{"formula": "V6Ru5Ir", "sg": "P2/m", "xc": "r²SCAN", "E above hull [meV/atom]": 27, "cohesive energy [eV/atom]": 5.91, "DOS at E_F [per eV per atom]": 0.45, "unrenormalized Sommerfeld coefficient γ_0 [mJ/(mol K²)]": 12.6, "D_calc [g/cm³]": 10.3, "heat of formation with spin-orbit effects included [eV/atom]": -0.355}
{"formula": "CaAl2As2", "sg": "R-3m", "xc": "r²SCAN", "entropy at 298.15 K [J/(mol K)]": 144.70}
{"formula": "Fe2Pd6Ge", "sg": "Fmmm", "xc": "r²SCAN", "E above hull [meV/atom]": 40, "cohesive energy [eV/atom]": 4.44, "DOS at E_F [per eV per atom]": 0.46, "unrenormalized Sommerfeld coefficient γ_0 [mJ/(mol K²)]": 9.72, "D_calc [g/cm³]": 10.5}
{"formula": "half-Heusler TiRhSb", "xc": "GGA-PBEsol", "mean coefficient of linear thermal expansion at room temperature [ppm/K]": 7.104, "overall Grueneisen parameter (T = 300 K)": 1.624, "heat capacity at room temperature under constant pressure [J/(mol K)]": 70.29, "entropy at 298.15 K [J/(mol K)]": 90.57}
{"formula": "CrMnCoGe", "sg": "F-43m", "xc": "r²SCAN", "E above hull [meV/atom]": 146, "cohesive energy [eV/atom]": 3.87, "DOS at E_F [per eV per atom]": 0.37, "unrenormalized Sommerfeld coefficient γ_0 [mJ/(mol K²)]": 3.48, "D_calc [g/cm³]": 8.09}
{"formula": "non-crystalline (SiO2)0.83(BaO)0.17", "xc": "r2SCAN+rVV10", "remark": "a learned potential made the glass", "vibrational entropy (300 K) [k_B per atom]": 2.01, "ZPVE [meV/atom]": 96.6}
{"formula": "non-crystalline (Ta2O5)0.86(Nb2O5)0.14", "xc": "r2SCAN+rVV10", "remark": "a learned potential made the glass", "vibrational entropy (300 K) [k_B per atom]": 2.44, "ZPVE [meV/atom]": 71.5}
{"formula": "Mg14CuSn", "sg": "P-6m2", "xc": "r²SCAN", "E above hull [meV/atom]": 69, "cohesive energy [eV/atom]": 1.94, "DOS at E_F [per eV per atom]": 0.38, "unrenormalized Sommerfeld coefficient γ_0 [mJ/(mol K²)]": 14.2, "D_calc [g/cm³]": 2.52, "heat of formation with spin-orbit effects included [eV/atom]": 0.002}
{"formula": "WC-type ZrTe", "xc": "r²SCAN", "lowest zone-center optical phonon frequency (negative if imaginary) [1/cm]": 197.4, "mean coefficient of linear thermal expansion at room temperature [ppm/K]": 8.649, "overall Grueneisen parameter (T = 300 K)": 1.542, "heat capacity at room temperature under constant pressure [J/(mol K)]": 48.38, "entropy at 298.15 K [J/(mol K)]": 69.52}
{"formula": "BaCuP", "sg": "Cmcm", "xc": "r2SCAN+rVV10", "E above hull [meV/atom]": 29, "cohesive energy [eV/atom]": 4.17, "DOS at E_F [per eV per atom]": 0.008, "unrenormalized Sommerfeld coefficient γ_0 [mJ/(mol K²)]": 0.054, "D_calc [g/cm³]": 4.67}
{"formula": "AgPdO2", "sg": "Pmmm", "xc": "r²SCAN", "E above hull [meV/atom]": 38, "cohesive energy [eV/atom]": 3.56, "DOS at E_F [per eV per atom]": 0.38, "unrenormalized Sommerfeld coefficient γ_0 [mJ/(mol K²)]": 3.56, "D_calc [g/cm³]": 7.50}
{"formula": "NbAsS", "sg": "Immm", "case": "-3% uniaxial strain parallel to [001]", "xc": "PBEsol+DMFT", "γ [mJ/(mol K²)]": 6.534}